Calculated properties

Task: estimate the r²SCAN+rVV10 with HSE06 band edges result for a cubic TaC(100) contact to cubic BeSe(110), coincidence cell 2 (remark: this method failed a lab check: a barrier's change between two metals on one substrate).
Answer: n-type SBH 1.40 eV and p-type SBH 1.93 eV

Q: What does r²SCAN+rVV10 with HSE06 band edges give for a cubic VN(100) contact to rock-salt KI(110) (remark: this method failed a lab check: a barrier's change between two metals on one substrate)?
A: The n-type SBH is 1.98 eV and the p-type SBH is 2.73 eV.

Task: estimate the r²SCAN with HSE06 band edges result for a ZrNi contact on AlSb(001) (remark: this method failed its lab check).
Answer: n-type SBH 0.94 eV and p-type SBH 0.63 eV

Task: estimate the HSE result for MoSi₂(110)/Si(111) interface with interstitial Cl (1.95×10¹⁴ per cm²) (remark: another sort of site lies lower; a nearly equal site gives another shift; a lone dopant may differ; an idealized interface; the same calculation in r2SCAN failed its lab check).
Answer: electron Schottky barrier height 0.55 eV and hole Schottky barrier height 0.60 eV

Q: What does r²SCAN with HSE06 band edges give for a Sc₂Pt contact on H-terminated diamond(100) (remark: this method failed its lab check)?
A: The n-type SBH is 3.95 eV and the p-type SBH is 1.35 eV.

Q: What does r²SCAN+rVV10 with HSE06 band edges give for an orthorhombic Nb₂C(100) contact to chalcopyrite AgAlTe₂(101) (remark: this method failed a lab check: a barrier's change between two metals on one substrate)?
A: The n-type SBH is 1.11 eV and the p-type SBH is 0.85 eV.

Task: estimate the r²SCAN result for Ge_Si substitutional defect at the C54 TiSi₂(311)/Si(111) interface (1.3×10¹⁴ per cm²) (remark: an idealized interface; this method failed its lab check).
Answer: electron Schottky barrier height 0.28 eV and hole Schottky barrier height 0.50 eV

Task: estimate the r²SCAN+rVV10 with HSE06 band edges result for a hexagonal NbSi₂(101̄0) contact to tetragonal HfO₂(101) (remark: this method failed a lab check: a barrier's change between two metals on one substrate).
Answer: n-type SBH 2.06 eV and p-type SBH 4.25 eV